Simulation summary

We ran HSE06 hybrid DFT on tetragonal MnGaRuO6 (space group P4_2nm) and found that its computed direct gap Eg^dir is 1.15 eV.
When monoclinic Mn3Ga2Al2 (space group C2/m) is calculated with r2SCAN meta-GGA, the magnetic moment per atom is 0.0 Bohr magnetons per atom.
We ran r2SCAN meta-GGA on hexagonal Hf3PtCu2Zn3 (space group P-62m) and found that its DOS at the Fermi level (SOC included) is 0.63 per eV per atom and its cohesion energy calculated with SO coupling is 4.35 eV per atom.
When CsMgScS3 (space group Cmcm) is calculated with r²SCAN+SOC, the SOC-induced valence-band spin splitting is 0.00 meV, the coefficient α of the SOC-induced valence-band spin splitting is 0.00 eV Å, the spin splitting ΔCB is 0.00 meV and the SOC-induced spin-splitting parameter α (conduction band) is 0.00 eV Å.
When monoclinic Zn2HgSe2Te (space group Cm) is calculated with DFT-LDA, the average volume per atom is 26 A^3/atom.
We ran GGA-PBEsol on orthorhombic Ca4N2Se (space group Cmcm) and found that its formation energy per atom is -1.2 eV per atom.
When monoclinic Li3CeTh2Te6 (space group C2/m) is calculated with r²SCAN+rVV10, the magnetic moment per atom is 0.0 Bohr magnetons per atom.
We ran r²SCAN+rVV10 on C10H4F2O2S (space group Pnma) and found that its hole mass parallel to the c-axis is 6.2 m₀ and its hole mass along the a-axis is 49 m₀.
We ran r²SCANh on trigonal Sc2In4O9 (space group P-3c1) and found that its magnetic moment per atom is 0.0 Bohr magnetons per atom.
When BaAg2Se2 (space group C2/c) is calculated with r²SCAN+rVV10, the bulk modulus B is 43 GPa.
We ran r²SCAN+SOC on orthorhombic ordered CdI1.5Br0.5 (space group Pmm2) and found that its SOC-induced valence-band spin splitting is 0.00 meV, its coefficient α of the SOC-induced valence-band spin splitting is 0.06 eV Å, its spin splitting ΔCB is 0.00 meV and its SOC-induced spin-splitting parameter α (conduction band) is 0.13 eV Å.
When the point defect Sb_Nb in A15 Nb3Ge (on 1 of 24 sublattice sites) is calculated with r2SCAN meta-GGA, the ΔE_sub is 0.3 eV.
When rhombohedral SrPdGaSn (space group R3m) is calculated with r2SCAN meta-GGA, the Pd quadrupolar coupling magnitude is 66.1 MHz, the position of the highest-frequency peak in the palladium NQR spectrum is 19.8 MHz, the main component Vzz of the EFG tensor at Ga is 8.26 ×10²¹ V/m², the asymmetry parameter η of the Ga EFG tensor is 0.00, the Ga quadrupolar coupling magnitude is 34.1 MHz and the position of the highest-frequency peak in the gallium NQR spectrum is 17.1 MHz.
When free holes in olivine-type Mg2GeS4 is calculated with HSE06+SOC, the maximum S²σ/τ at 300 K is 12 ×10¹⁰ W/(m K² s), the maximum S²σ/τ at 600 K is 27 ×10¹⁰ W/(m K² s) and the maximum S²σ/τ at 900 K is 35 ×10¹⁰ W/(m K² s).
We ran r2SCAN meta-GGA on orthorhombic Sr2CuCoN2 (space group Pmmm) and found that its average volume per atom is 17 A^3/atom.
When Nd3MoO7 (space group P212121) is calculated with r²SCAN+U, the largest sphere-integrated spin magnetic moment (4f moments omitted) is 0.49 μB, the mean spin-splitting energy over the uppermost 1 eV of the occupied bands is 0.002 eV, the average spin splitting within 1 eV above the conduction band minimum is 0.005 eV and the relative energy of the lowest-lying non-altermagnetic spin structure (lowest altermagnet taken as zero) is 0.3 meV per magnetic atom.
We ran HSE06 hybrid DFT on hexagonal Cs2ZrGe3O9 (space group P6_3/m) and found that its computed electronic band gap is 5.7 eV.
We ran PET-OMat-S (machine-learned potential) on Cr2TiW2N5 (space group P3m1) (+2% biaxial strain in the (0001) plane) and found that its strain energy Es is 13.37 meV per atom and its average in-plane normal stress (+ tensile, − compressive) is 10.85 GPa.
We ran r2SCAN meta-GGA on monoclinic Sc6GaP2S3 (space group C2/m) and found that its number of electrons in occupied 3p states per P atom is 4.1, its band center ε_3p − EF of occupied P states is -3.40 eV, its number of electrons in occupied 3p states per S atom is 4.8 and its band center ε_3p − EF of occupied S states is -5.07 eV.
We ran r²SCAN+rVV10 on I41/a NbO2(100) on Pnnm FeSe2(001) and found that its ideal work of separation is 0.58 J/m2, its shortest nearest-neighbour distance across the interface is 1.95 Å and its interfacial dipole energy is -0.90 eV.
When rhombohedral RbK2Au3Sb2 (space group R-3m) is calculated with r²SCAN+rVV10, the magnetic moment per atom is 0.0 Bohr magnetons per atom.
When cubic Co3Rh4O12 (space group Im-3) is calculated with HSE06 hybrid DFT, the computed electronic band gap is 0.0 eV.
When orthorhombic TlIn4I2Br3 (space group Imm2) is calculated with r2SCAN meta-GGA, the formation energy per atom is -0.8 eV per atom.
When GdAlH6 (space group R-3m) is calculated with r2SCAN meta-GGA, the E_above_hull is 14 meV per atom, the energy of cohesion is 3.06 eV per atom and the mass density is 4.58 g/cc.